Compound, Space group, Case, Method, Remark, Result, expt.
Ir2P(110)/Pt3Ge(112) interface, -, -, r2SCAN+rVV10, -, work per unit area to separate the interface into two free surfaces 3.49 J/m^2; d_min (film–substrate) 2.39 Å; work function difference (Ir2P minus Pt3Ge) 0.0410 eV, -
hexagonal CsK2P, P63mc, -, r2SCAN+rVV10, -, magnetic moment 0.00 μB per atom, -
K2SiP2, Ibam, -, r2SCAN+rVV10, -, minimum silicon–phosphorus bond distance d_min 2.27 Å; minimum potassium–phosphorus bond distance d_min 3.31 Å, -
cubic strontium chloride, -, "biaxial ε_∥ = -2.4%, (111) plane", HSE03, -, calculated energy band gap 6.42 eV, unstrained SrCl2 (Fm-3m): band gap = 7.5 eV
Cd2HfSnO6, R3, -, HSE, -, calculated largest energy gap near the Fermi level 3.589 eV; calculated gap between the highest occupied and lowest unoccupied levels 3.589 eV, -
cubic Co7Al, Fm-3m, "biaxial ε_∥ = +0.8%, (001) plane", v2-sregTM, -, density of states N(E) averaged over approximately E_F ± 0.2 eV 0.682 states/eV per atom; spin polarization near the Fermi level -40.92 %; maximum site-projected spin moment 1.657 μ_B, -
rhombohedral YPdAg4, R3m, -, RPA@r2SCAN, -, heat of formation -0.28 eV/atom, -
hexagonal barium titanate, P63/mmc, "Ta_{Ti} center, site at 0 0 0, multiplicity 2, Wyckoff letter a", HSE, "The perfect crystal gains by a distortion that a defect or a carrier set off in another calculation, so it is probably unstable at 0 K, and these numbers are for the undistorted form", (0/+) level relative to the valence band maximum 3.32 eV; (0/+) level's depth below the conduction band minimum 0.00 eV, -
tetragonal Nb4Ru5Al, P4/mmm, -, r²SCAN, -, V/N 15.3 A^3/atom, -
Ag2MgSnSe4, I-42m, -, r2SCAN+rVV10, -, E_hull 32 meV per atom; cohesive energy E_c 3.35 eV/atom; D_calc 5.19 g/cc; ΔH_f (incl. SOC) -0.548 eV/atom, -
tetragonal La2Pd4InSn3, P-4m2, -, r²SCAN, -, number of electrons in occupied 5s states per In atom 1.1; mean energy of the filled indium 5s states measured from the Fermi level -5.77 eV; number of electrons in occupied 5p states per In atom 2.1; mean energy of the filled indium 5p states measured from the Fermi level -2.78 eV; number of electrons in occupied 5s states per Sn atom 1.3; mean energy of the filled tin 5s states measured from the Fermi level -7.70 eV, -
LaMgZnGe2, I-4m2, -, r²SCAN, -, DOS(E_F) 0.41 per eV per atom, -